Calculated properties

compound	space group	case	functional	remark	result
1T-PtSe2	-	-	HSE06+SOC	-	undoped electrical conductivity over relaxation time along the a axis at room temperature 1.5 ×10¹⁸ per Ω m s; undoped electrical conductivity over relaxation time along the a axis at 600 K 4.5 ×10¹⁸ per Ω m s; undoped electrical conductivity over relaxation time along the a axis at 900 K 9.6 ×10¹⁸ per Ω m s; undoped electrical conductivity over relaxation time along the c axis at room temperature 2.3 ×10¹⁸ per Ω m s; undoped electrical conductivity over relaxation time along the c axis at 600 K 6.3 ×10¹⁸ per Ω m s; undoped electrical conductivity over relaxation time along the c axis at 900 K 13 ×10¹⁸ per Ω m s
CaGaSbO5	C2/c	electrons	HSE06+SOC	-	Seebeck coefficient (1e+18 cm⁻³ doping, 900 K) -505 μV K⁻¹; Seebeck coefficient (1e+19 cm⁻³ doping, 900 K) -309 μV K⁻¹; Seebeck coefficient (1e+20 cm⁻³ doping, 900 K) -134 μV K⁻¹
ZnPtTeO6	P42nm	at 600 K	r²SCAN	-	third-order force as a percentage of the second-order force for classical thermal displacements 18; Γ_4ph as a percentage of Γ_total for heat-carrying phonons 13; Wigner coherence term as a percentage of total κ_L 7
HfTaTe4	P2/m	-	r2SCAN+rVV10	-	E_form -0.65 eV per atom
amorphous Si70La13Zr10P7 oxide	-	-	r2SCAN+rVV10	a learned potential made the glass	mass density 3.14 g/cc
Sr3In2P4	Pnnm	at a temperature of 600 K	r2SCAN+rVV10	-	median speed of heat-carrying phonons along the lowest-κ direction 1.6 km/s; median relaxation time τ of the heat carriers in the most thermally resistive direction 7.4 ps
Ca3SbP	Pmmn	-	r2SCAN+rVV10	-	average electron effective mass 0.48 m_0
Ta8W	I4/mmm	-	PBEsol+SOC	-	high-energy cut-off of the phonon spectrum 22 meV